Formula, Symmetry, Method, Result
calcium zirconium lead oxide Ca2ZrPbO6, P4/mmm, MACE-MPA-0+D3(BJ) (machine-learned potential), conventional cell volume 146.1 Å³; number of atoms in the cell 10
Zr-Rh-Zn compound ZrRhZn, Cmcm, r2SCAN, conventional cell volume 201.5 Å³; number of formula units Z 4; volume per atom 16.79 Å³